perovskite YTiO3 (Pnma) was studied in rev-vdW-DF2, where its unit cell volume (Z = 4) equals 229.8 Å³.
rhombohedral B2NP (R3m, rhombohedral) was studied in GFN1-xTB (tight binding), where its unit cell volume (hexagonal axes) equals 213.6 Å³, its number of atoms in the cell equals 24 and its volume per atom equals 8.902 Å³.